We ran DFT-HSE06 on Ru2Rh4CoCu (space group C222) (remark: doubtful) and found that its volume of the unit cell is 213.4 Å³ and its number of formula units Z is 2.
When Lu2O7Si2 (space group P21/c) is calculated with DFT-r2SCAN, the volume of the unit cell (Z = 2) is 272.9 Å³.
When I2Sn (space group P3m1) is calculated with DFT (LDA), the volume of the unit cell is 344.1 Å³ and the number of formula units Z is 3.
When NbRh (space group P4/mmm) is calculated with DFT-r2SCAN, the volume of the unit cell (2 atoms) is 31.26 Å³.
We ran PET-MAD-S 1.6 (machine-learned potential) on LaScN2 (space group R3m) and found that its volume of the unit cell (hexagonal axes) is 697.5 Å³ and its number of formula units Z is 12.
We ran DFT-PBE on Be3Cu (space group P3m1) and found that its volume of the unit cell (Z = 3) is 105.7 Å³.
When Ba8Ga2Zn (space group C2/m) is calculated with DFT-r2SCAN, the volume of the unit cell (Z = 2) is 954.4 Å³.
When CoPbRh2 (space group I4/mmm) is calculated with DFT-PBEsol, the volume of the unit cell is 119.3 Å³, the number of formula units Z is 2 and the volume per atom is 14.91 Å³.
We ran AM05 on tetragonal AgInSe2 and found that its volume of the unit cell (Z = 4) is 441.7 Å³.
We ran BEEF-vdW on Co2NiAl (space group P4/mmm) and found that its volume of the unit cell (Z = 1) is 46.17 Å³.
When Ga5AlSb5As (space group P3m1) is calculated with r²SCAN+rVV10, the volume of the unit cell (12 atoms) is 329.8 Å³ and the volume per atom is 27.48 Å³.
We ran DFT-r2SCAN on Bi4CoRh3S4 (space group R3) and found that its volume of the unit cell (hexagonal axes, 36 atoms) is 691.4 Å³.